Simulation summary

With r2SCAN+rVV10, we obtain for a tetragonal Nb4O5(100)/tetragonal AlInP2(100) [zincblende (110)] stack a minimum atom–atom distance between film and substrate of 1.77 angstrom and a dipole-induced potential shift at the interface of -1.16 eV.
Calculations on titanium tantalum nitride (Ti3TaN) (No. 12) with r2SCAN meta-GGA yield an interband ε_2 at 0.5 eV of 99, an interband ε_2 at 0.75 eV of 57, an interband ε_2 at 1 eV of 40, an interband ε_2 at 1.25 eV of 35, an interband ε_2 at 1.5 eV of 30 and an interband ε_2 at 2 eV of 20.